Calculated properties

Formula; Symmetry; Method; Remark; Result
Cu2PtAl3; P4/mmm; EAM (force field); doubtful: it relaxed to a cell whose proportions differ from the given one's by over 8%; "cell volume 88.58 Å³; number of atoms in the cell 6"
CaFeV3O10; P-1; PBE+U; -; "cell volume V 403.8 Å³; number of atoms in the cell 30"
Zr2S3Se; Pm; rev-vdW-DF2; -; "conventional cell volume (6 atoms) 138.9 Å³; volume per atom 23.15 Å³"
Lu2Cu2SrPbSe6; Amm2; DFT (r2SCAN); -; "volume of the conventional unit cell 567.7 Å³; number of formula units Z 2"
ScAgGa; P-62m; MACE-MPA-0 (machine-learned potential); -; "volume of the unit cell (Z = 3) 167.6 Å³; volume per atom 18.62 Å³"
NbW2; I4/mmm; SCAN; -; "volume of the conventional unit cell 97.54 Å³; number of atoms in the cell 6"
Sc2FePd9; P4/mmm; DFT (r2SCAN); -; volume of the conventional unit cell (12 atoms) 183.1 Å³
LiMgPdSn-type TiFeCoAl; -; DFT (r2SCAN); -; "unit cell volume (Z = 4) 191.2 Å³; volume per atom 11.95 Å³"
Ag5AuSn2; Amm2; DFT (PBE); -; "cell volume 313.4 Å³; number of atoms in the cell 16"
Cd2Sn2S3Se; Cm; DFT (PBEsol); -; "unit-cell volume 357.1 Å³; number of formula units Z 2; volume per atom 22.32 Å³"
Cs2Tl(BF4)3; P-4m2; DFT (PBE); -; volume of the unit cell (Z = 1) 331.2 Å³
AuCu; Pmmn; DFT-LDA; -; "unit-cell volume 55.28 Å³; number of formula units Z 2; volume per atom 13.82 Å³"